GFN1-xTB (tight binding) gives PbGe3Si14C2 in Pm a computed bandgap of 0.0 eV. DFT-HSE06 gives VCrInF6 in P312 a computed bandgap of 2.4 eV. DFT-HSE06 predicts that Rb2PoSe4 in C2/m has a computed bandgap of 1.6 eV. DFT-HSE06 gives Al2WO6 in P321 a computed bandgap of 4.1 eV. DFT-HSE06 gives Pt2RaO6 in P-31m a computed bandgap of 0.0 eV. DFT (LDA) predicts that ReLi2I6 in P-31m (remark: not the ground state) has a computed bandgap of 0.2 eV. DFT-HSE06 gives BaNa2OS in Cmcm a computed bandgap of 3.6 eV. r²SCAN+rVV10 predicts that C10H8N6O4Tl2 in P21/c has a computed bandgap of 2.1 eV.